Simulation summary

DFT (LDA) run on tetragonal CdPb4S3Se2 (I4/mmm) finished: volume of the conventional unit cell = 509.6 Å³, number of atoms in the cell = 20
DFT-PBEsol run on Mg4CeNdSi4 (I4/mmm) finished: volume of the conventional unit cell (Z = 2) = 405.3 Å³, volume per atom = 20.27 Å³
DFT (LDA) run on tetragonal TiNbCN (P4/mmm) finished: volume of the conventional unit cell = 40.16 Å³, number of atoms in the cell = 4
DFT (LDA) run on trigonal SnGe2Te3 (P3m1) finished: volume of the conventional unit cell (6 atoms) = 163.9 Å³
DFT-r2SCAN run on monoclinic ScS2 (C2/m) finished: volume of the conventional unit cell (12 atoms) = 256.0 Å³
DFT-HSE06 run on monoclinic Sc6O3N2 (C2/m) finished: volume of the conventional unit cell (Z = 2) = 268.1 Å³, volume per atom = 12.19 Å³
DFT-r2SCAN run on RbNa2CuO2 (Pnnm) finished: volume of the conventional unit cell (12 atoms) = 213.1 Å³, volume per atom = 17.76 Å³
DFT-r2SCAN run on cubic LiBeSb (F-43m) finished: volume of the conventional unit cell (Z = 4) = 219.7 Å³, volume per atom = 18.31 Å³
MACE-MPA-0 (machine-learned potential) run on monoclinic Ga4P2NAs (Pm) finished: volume of the conventional unit cell = 151.5 Å³, number of formula units Z = 1
DFT-r2SCAN run on SrSiS3 (Pm-3m) finished: volume of the conventional unit cell = 100.8 Å³, number of atoms in the cell = 5
HSEsol run on tetragonal vanadyl molybdate (P4/n) finished: volume of the conventional unit cell = 188.9 Å³, number of formula units Z = 2
DFT-PBEsol run on trigonal cadmium sulfide (P3m1) finished: volume of the conventional unit cell = 391.1 Å³, number of formula units Z = 8
GFN1-xTB (tight binding) run on Co4GeSi3 (R3) finished: volume of the conventional unit cell (hexagonal axes) = 278.5 Å³, number of atoms in the cell = 24, volume per atom = 11.61 Å³
DFT-PBEsol run on trigonal Sb3Al3P5As (P3m1) finished: volume of the conventional unit cell (12 atoms) = 301.6 Å³, volume per atom = 25.14 Å³
SCAN run on purple plague (AuAl2) (Fm-3m) finished: volume of the conventional unit cell = 212.3 Å³, number of atoms in the cell = 12, volume per atom = 17.69 Å³
HSE12s run on monoclinic Hf2Zr4BC3 (C2) finished: volume of the conventional unit cell = 313.6 Å³, number of atoms in the cell = 20, volume per atom = 15.68 Å³